Calculated properties

- MnPtSi in P-6m2, No. 187: DFT-r2SCAN site moments (Mn) 3.90 μB, site moments (Pt) 0.05 μB, site moments (Si) -0.11 μB
- Sc2NiPd5 in Pbam, No. 55: DFT-r2SCAN states at the Fermi level 0.52 per eV per atom
- La8AsSe3S4 in R-3m, No. 166: r2SCAN+rVV10 field gradient Vzz (As) -0.59 ×10²¹ V/m², field gradient's asymmetry (As) 0.00, quadrupole coupling size (As) 4.47 MHz, highest NQR line (As) 2.24 MHz, field gradient Vzz (Se) -1.08 ×10²¹ V/m², field gradient's asymmetry (Se) 0.24
- Pd3PtCu3 in R-3, No. 148: DFT-r2SCAN mean Bader basin volume (Pd) 14.9 Å³, mean Bader basin volume (Pt) 17.3 Å³, mean Bader basin volume (Cu) 11.0 Å³
- ZrWS3Te in P3m1, No. 156: DFT (LDA) volume 20.6 Å³/atom
- Ca2BiPtO6 in P21/c, No. 14: DFT-r2SCAN elastic constant (C11) 201 GPa, elastic constant (C12) 129 GPa, elastic constant (C13) 84.4 GPa, elastic constant (C22) 249 GPa, elastic constant (C23) 91.1 GPa, elastic constant (C33) 223 GPa
- K2Ge(OH)6 in R-3, No. 148: DFT-r2SCAN field gradient Vzz (K) -0.58 ×10²¹ V/m², field gradient's asymmetry (K) 0.00, quadrupole coupling size (K) 0.849 MHz, highest NQR line (K) 0.425 MHz, field gradient Vzz (Ge) -1.24 ×10²¹ V/m², field gradient's asymmetry (Ge) 0.00
- In4GeTe5 in I4/m, No. 87, (310) surface: r2SCAN+rVV10 work function 4.46 eV
- cubic diamond (carbon), substitutional Li atom (LiC), in the growth regime where the defect forms most readily: r2SCAN with HSE06 band edges formation energy with Fermi level in mid gap 8.23 eV
- CaYIr3Rh in R3m, No. 160: PET-OMAD-S (machine-learned potential) shear modulus (Hill average) 73.35 GPa, Young's modulus (Hill average) 193.1 GPa, highest zone-centre vibration of the computed cell 236.8 cm⁻¹, energy of mixing from CaYIr4 and CaYRh4 in the F-43m structure -1.902 meV/atom, Poisson's ratio (Hill average) 0.316, longitudinal speed of sound in a polycrystal 4.603 km/s
- RaV2(P2O7)2 in P-1: r2SCAN+U energy above hull 0.0 meV/atom, density 3.84 g/cm³, formation energy with spin-orbit coupling -2.700 eV/atom
- P42/mnm ZnF2(100) on P-4m2 AlInP2(100) [zincblende (110)], fit 2: r2SCAN+rVV10 with HSE06 band edges valence offset (film less substrate) -5.08 eV, conduction offset (film less substrate) -1.11 eV
- La0.7Ca0.3O1.35 on a 4H-SiC substrate: r2SCAN with hybrid band edges (remark: a learned potential made the glass) hole barrier 1.976 eV
- Rh2ZrIn in Fm-3m: DFT-r2SCAN absorption of a small sphere in water (400 to 700 nm) 9.9 μm²/μm³, absorption of a small sphere in water (700 to 1350 nm) 5.7 μm²/μm³
- amorphous Sn0.8Si0.2O2 on 4H-SiC: r2SCAN with hybrid band edges (remark: a learned potential made the glass) hole barrier 2.25 eV
- Nb2SSe3 in P3m1, No. 156: r2SCAN+D3(BJ) density of states within about 0.2 eV of the Fermi level 0.920 states/eV per atom, shear modulus (Hill average) 22.99 GPa, Young's modulus (Hill average) 59.66 GPa, elastic constant C11 159.9 GPa, elastic constant C12 56.43 GPa, elastic constant C13 10.05 GPa
- Sc5ZrZn4 in P4/mmm, No. 123: DFT-r2SCAN interband ε2 (0.5 eV) 56, interband ε2 (0.75 eV) 20, interband ε2 (1 eV) 21, interband ε2 (1.25 eV) 17, interband ε2 (1.5 eV) 16, interband ε2 (2 eV) 16
- Co4Ti3Ni in Im-3m, No. 229: EAM (force field) lowest optical phonon at the zone centre (negative if imaginary) -60.38 cm⁻¹
- SrCaLaSbO6 in Pc, No. 7, electrons: r2SCAN with spin–orbit coupling Seebeck coefficient at 900 K (doping 1e+18 per cm³) -608 μV/K, Seebeck coefficient at 900 K (doping 1e+19 per cm³) -410 μV/K, Seebeck coefficient at 900 K (doping 1e+20 per cm³) -225 μV/K, Seebeck coefficient at 900 K (doping 1e+21 per cm³) -91 μV/K
- orthorhombic germanium disulfide, 300 K: r2SCAN+rVV10 median speed (heat carriers along the best direction) 1.5 km/s, median lifetime (heat carriers along the best direction) 7.3 ps
- Ba8In2Bi in C2/m, No. 12: DFT-r2SCAN states at the Fermi level 0.47 per eV per atom
- Ti6PdSn in Pm-3, No. 200: DFT-r2SCAN energy of formation -0.32 eV/atom
- Ge3H in R-3m, No. 166: r2SCAN+rVV10 electron density of states mass 0.22 m_e, effective density of conduction states at 300 K 2.6e+18 per cm³, distance to the next conduction band 0.50 eV, hole mass 0.41 m_e, hole density of states mass 1.5 m_e, effective density of valence states at 300 K 4.6e+19 per cm³
- C4H12I4PtS2 in P21/c, No. 14: r2SCAN+rVV10 mean Bader charge (Pt) 0.24 e, mean Bader charge (C) -0.17 e, mean Bader charge (H) 0.08 e, mean Bader charge (S) 0.16 e, mean Bader charge (I) -0.22 e
- quartz (silica) in P3221, No. 154, B–Mg defect pair (BSi–MgSi): DFT-HSE06 (remark: the host may rearrange around Mg_Si(0)) binding energy (positive if they attract) (between neutral defects) 2.96 eV
- TeSO6 in C2/m, No. 12: DFT-HSE06 computed band gap 2.43 eV
- Ba2Sr6PdAu in Fm-3m: DFT-r2SCAN elastic constant (C11) 35.4 GPa, elastic constant (C12) 10.5 GPa, elastic constant (C44) 9.9 GPa
- C8H14O4 in P1, at 0.5 GPa: SOGGA11 (remark: doubtful) mean electron mass 7.13 m_e
- Ba2LaAu in P4mm, No. 99, (110) surface, t_film = 5.5 Å: HSEsol+SOC work function 2.38 eV
- LaSbF8 in P21/m, No. 11: DFT-r2SCAN quadrupole coupling size (Sb) 78.7 MHz, highest NQR line (Sb) 23.2 MHz
- tetragonal spinel zinc manganite, 300 K: r2SCAN+U cubic forces at classical thermal displacements percent of harmonic 17, four phonon percent of heat carrying phonons scattering 5, tunnelling percent of conductivity 3
- Zr3RhNi2 in P4/mmm, No. 123: r2SCAN+rVV10 energy of formation -0.48 eV/atom